Simulation summary

1. FrSbBrF₃ in P1̄: r2SCAN shifted to the HSE06 gap threshold energy for direct absorption of 1 per micrometer 5.00 eV, theoretical blueshift of the absorption onset from the bandgap 0.15 eV, threshold energy for direct absorption of 10 per micrometer 5.12 eV, α at 589 nm (direct transitions only) 0.00 per μm, ideal solar cell efficiency for a 0.5 μm thick absorber with direct absorption only 0.0 %
2. KErIn₂Br₆ in R3: r2SCAN+rVV10 shifted to the HSE06 gap (remark: 4f levels left out) threshold energy for direct absorption of 1 per micrometer 4.17 eV, theoretical blueshift of the absorption onset from the bandgap 0.13 eV, threshold energy for direct absorption of 10 per micrometer 4.23 eV, α at 589 nm (direct transitions only) 0.00 per μm, ideal solar cell efficiency for a 0.5 μm thick absorber with direct absorption only 0.0 %
3. AgBiMo₂O₈ in I4̄m2: r2SCAN shifted to the HSE06 gap threshold energy for direct absorption of 1 per micrometer 3.46 eV, theoretical blueshift of the absorption onset from the bandgap 0.09 eV, threshold energy for direct absorption of 10 per micrometer 4.37 eV, α at 589 nm (direct transitions only) 0.00 per μm, ideal solar cell efficiency for a 0.5 μm thick absorber with direct absorption only 1.3 %
4. C₁₃H₁₃BrF₃NO₅ in P1̄: r2SCAN+rVV10 shifted to the HSE06 gap threshold energy for direct absorption of 1 per micrometer 4.65 eV, theoretical blueshift of the absorption onset from the bandgap 0.03 eV, threshold energy for direct absorption of 10 per micrometer 4.68 eV, α at 589 nm (direct transitions only) 0.00 per μm, ideal solar cell efficiency for a 0.5 μm thick absorber with direct absorption only 0.0 %
5. Al₂GeO₄ in Ama2: r2SCAN shifted to the HSE06 gap threshold energy for direct absorption of 1 per micrometer 5.43 eV, theoretical blueshift of the absorption onset from the bandgap 0.11 eV, threshold energy for direct absorption of 10 per micrometer 5.54 eV, α at 589 nm (direct transitions only) 0.00 per μm, ideal solar cell efficiency for a 0.5 μm thick absorber with direct absorption only 0.0 %
6. Rb₃Nd₂PmS₆ in C2/m: r2SCAN+rVV10 shifted to the HSE06 gap (remark: 4f levels left out) threshold energy for direct absorption of 1 per micrometer 3.59 eV, theoretical blueshift of the absorption onset from the bandgap 0.46 eV, threshold energy for direct absorption of 10 per micrometer 3.69 eV, α at 589 nm (direct transitions only) 0.00 per μm, ideal solar cell efficiency for a 0.5 μm thick absorber with direct absorption only 0.8 %
7. CuCdF₄ in I4/mcm: r2SCAN shifted to the HSE06 gap threshold energy for direct absorption of 1 per micrometer 5.79 eV, theoretical blueshift of the absorption onset from the bandgap 0.33 eV, threshold energy for direct absorption of 10 per micrometer 5.82 eV, α at 589 nm (direct transitions only) 0.00 per μm, ideal solar cell efficiency for a 0.5 μm thick absorber with direct absorption only 0.0 %
8. TlBe2CrF8 in R-3: r2SCAN+U shifted to the HSE06 gap threshold energy for direct absorption of 1 per micrometer 5.06 eV, theoretical blueshift of the absorption onset from the bandgap 0.04 eV, threshold energy for direct absorption of 10 per micrometer 6.87 eV, α at 589 nm (direct transitions only) 0.00 per μm, ideal solar cell efficiency for a 0.5 μm thick absorber with direct absorption only 0.0 %
9. KH₂PO₄ in P2₁: r2SCAN shifted to the HSE06 gap threshold energy for direct absorption of 1 per micrometer 8.17 eV, theoretical blueshift of the absorption onset from the bandgap 0.89 eV, threshold energy for direct absorption of 10 per micrometer 9.10 eV, α at 589 nm (direct transitions only) 0.00 per μm, ideal solar cell efficiency for a 0.5 μm thick absorber with direct absorption only 0.0 %
10. RbAl(SeO₄)₂ in P3̄m1: r2SCAN shifted to the HSE06 gap threshold energy for direct absorption of 1 per micrometer 6.17 eV, theoretical blueshift of the absorption onset from the bandgap 0.93 eV, threshold energy for direct absorption of 10 per micrometer 6.68 eV, α at 589 nm (direct transitions only) 0.00 per μm, ideal solar cell efficiency for a 0.5 μm thick absorber with direct absorption only 0.0 %
11. MgCd2F6 in P42/mnm: r2SCAN shifted to the HSE06 gap threshold energy for direct absorption of 1 per micrometer 6.68 eV, theoretical blueshift of the absorption onset from the bandgap 0.77 eV, threshold energy for direct absorption of 10 per micrometer 7.25 eV, α at 589 nm (direct transitions only) 0.00 per μm, ideal solar cell efficiency for a 0.5 μm thick absorber with direct absorption only 0.0 %
12. C₆H₁₄N₈O₄S₂ in C2/c: r2SCAN+rVV10 shifted to the HSE06 gap threshold energy for direct absorption of 1 per micrometer 4.63 eV, theoretical blueshift of the absorption onset from the bandgap 0.05 eV, threshold energy for direct absorption of 10 per micrometer 4.78 eV, α at 589 nm (direct transitions only) 0.00 per μm, ideal solar cell efficiency for a 0.5 μm thick absorber with direct absorption only 0.0 %
13. La₂BiF₁₁ in Ibam: r2SCAN shifted to the HSE06 gap threshold energy for direct absorption of 1 per micrometer 3.95 eV, theoretical blueshift of the absorption onset from the bandgap 0.54 eV, threshold energy for direct absorption of 10 per micrometer 4.60 eV, α at 589 nm (direct transitions only) 0.00 per μm, ideal solar cell efficiency for a 0.5 μm thick absorber with direct absorption only 0.3 %
14. o'-P₂O₅: r2SCAN+rVV10 shifted to the HSE06 gap threshold energy for direct absorption of 1 per micrometer 7.62 eV, theoretical blueshift of the absorption onset from the bandgap 0.18 eV, threshold energy for direct absorption of 10 per micrometer 9.39 eV, α at 589 nm (direct transitions only) 0.00 per μm, ideal solar cell efficiency for a 0.5 μm thick absorber with direct absorption only 0.0 %
15. Sr₃CaHf₄O₁₂ in Pm: r2SCAN shifted to the HSE06 gap threshold energy for direct absorption of 1 per micrometer 6.04 eV, theoretical blueshift of the absorption onset from the bandgap 0.14 eV, threshold energy for direct absorption of 10 per micrometer 6.37 eV, α at 589 nm (direct transitions only) 0.00 per μm, ideal solar cell efficiency for a 0.5 μm thick absorber with direct absorption only 0.0 %
16. CsNaSi₂O₅ in Pna2₁: r2SCAN shifted to the HSE06 gap threshold energy for direct absorption of 1 per micrometer 6.62 eV, theoretical blueshift of the absorption onset from the bandgap 0.28 eV, threshold energy for direct absorption of 10 per micrometer 8.07 eV, α at 589 nm (direct transitions only) 0.00 per μm, ideal solar cell efficiency for a 0.5 μm thick absorber with direct absorption only 0.0 %
17. KNaB₁₂H₁₂ in P1: r2SCAN shifted to the HSE06 gap threshold energy for direct absorption of 1 per micrometer 7.20 eV, theoretical blueshift of the absorption onset from the bandgap 0.72 eV, threshold energy for direct absorption of 10 per micrometer 7.62 eV, α at 589 nm (direct transitions only) 0.00 per μm, ideal solar cell efficiency for a 0.5 μm thick absorber with direct absorption only 0.0 %
18. Mn₂TiO₄ in P4₃22: r2SCAN+U shifted to the HSE06 gap threshold energy for direct absorption of 1 per micrometer 3.06 eV, theoretical blueshift of the absorption onset from the bandgap 0.29 eV, threshold energy for direct absorption of 10 per micrometer 3.37 eV, α at 589 nm (direct transitions only) 0.00 per μm, ideal solar cell efficiency for a 0.5 μm thick absorber with direct absorption only 4.0 %
19. Ca₅CuO₆ in C2/m: r2SCAN shifted to the HSE06 gap threshold energy for direct absorption of 1 per micrometer 3.10 eV, theoretical blueshift of the absorption onset from the bandgap 0.10 eV, threshold energy for direct absorption of 10 per micrometer 3.72 eV, α at 589 nm (direct transitions only) 0.00 per μm, ideal solar cell efficiency for a 0.5 μm thick absorber with direct absorption only 1.3 %
20. Cs₂AgCl₃ in Pnma: r2SCAN+rVV10 shifted to the HSE06 gap threshold energy for direct absorption of 1 per micrometer 4.66 eV, theoretical blueshift of the absorption onset from the bandgap 0.10 eV, threshold energy for direct absorption of 10 per micrometer 5.37 eV, α at 589 nm (direct transitions only) 0.00 per μm, ideal solar cell efficiency for a 0.5 μm thick absorber with direct absorption only 0.0 %
21. CuSeO₄ in C2/c: r2SCAN shifted to the HSE06 gap threshold energy for direct absorption of 1 per micrometer 4.60 eV, theoretical blueshift of the absorption onset from the bandgap 0.70 eV, threshold energy for direct absorption of 10 per micrometer 4.76 eV, α at 589 nm (direct transitions only) 0.00 per μm, ideal solar cell efficiency for a 0.5 μm thick absorber with direct absorption only 0.0 %
22. FeSn₂(CN)₆ in P3̄: r2SCAN+rVV10 shifted to the HSE06 gap threshold energy for direct absorption of 1 per micrometer 4.97 eV, theoretical blueshift of the absorption onset from the bandgap 0.22 eV, threshold energy for direct absorption of 10 per micrometer 5.06 eV, α at 589 nm (direct transitions only) 0.00 per μm, ideal solar cell efficiency for a 0.5 μm thick absorber with direct absorption only 0.0 %
23. K2Pb(SeO3)2 in R-3m: r2SCAN shifted to the HSE06 gap threshold energy for direct absorption of 1 per micrometer 4.86 eV, theoretical blueshift of the absorption onset from the bandgap 0.46 eV, threshold energy for direct absorption of 10 per micrometer 4.97 eV, α at 589 nm (direct transitions only) 0.00 per μm, ideal solar cell efficiency for a 0.5 μm thick absorber with direct absorption only 0.0 %
24. Y6Al2SiS14 in P3: r2SCAN shifted to the HSE06 gap threshold energy for direct absorption of 1 per micrometer 3.60 eV, theoretical blueshift of the absorption onset from the bandgap 0.17 eV, threshold energy for direct absorption of 10 per micrometer 4.03 eV, α at 589 nm (direct transitions only) 0.00 per μm, ideal solar cell efficiency for a 0.5 μm thick absorber with direct absorption only 0.8 %